Crystal	Symmetry	Method	Remark	Bulk over shear modulus	Longitudinal sound speed [km/s]	Transverse sound speed [km/s]	Mean sound speed [km/s]	Debye temperature [K]	Minimum lattice thermal conductivity [W/(m K)]
As5BiY6	C2/m, No. 12	r2SCAN+rVV10	metallic, and in good metals electrons carry most of the heat	1.48	4.96	2.96	3.27	331	0.70
Nb2NiZn	P4/mmm, No. 123	r2SCAN	metallic, and in good metals electrons carry most of the heat	3.31	5.33	2.47	2.78	337	0.94
Sc2AuS	Cmcm	r2SCAN	metallic, and in good metals electrons carry most of the heat	2.37	4.91	2.55	2.85	317	0.78
F5Hg2Si	Cm, No. 8	r2SCAN+rVV10	metallic, and in good metals electrons carry most of the heat	3.58	2.23	1.01	1.13	130	0.35
CPSn2Ti4	P-3m1, No. 164	r2SCAN	metallic, and in good metals electrons carry most of the heat	1.74	6.14	3.50	3.89	457	1.1
CrO7RuY2	Imma, No. 74	r2SCAN+U	-	1.85	7.63	4.28	4.76	625	1.8
Mg2MoO6Sc	P1, No. 1	r2SCAN+U	-	2.00	8.05	4.41	4.91	660	1.9
Zn2P2S6	R-3	r2SCAN+rVV10	-	1.78	4.41	2.50	2.78	306	0.72
CaHfO8P2	C2/m, No. 12	r2SCAN	-	1.46	5.66	3.39	3.75	474	1.2
GdO6RhSr3	R-3c, No. 167	r2SCAN	-	1.84	5.57	3.13	3.48	426	1.1
Ru3ZnZr8	P4/mmm, No. 123	r2SCAN	metallic, and in good metals electrons carry most of the heat	2.19	5.20	2.77	3.09	343	0.83
Ca2MgSe3	Immm	r2SCAN	-	1.51	5.18	3.07	3.40	350	0.75